First-principles data

r2SCAN gives FeO₃Y (Pm3̄m) (remark: doubtful) a unit cell volume (Z = 1) of 54.36 Å³.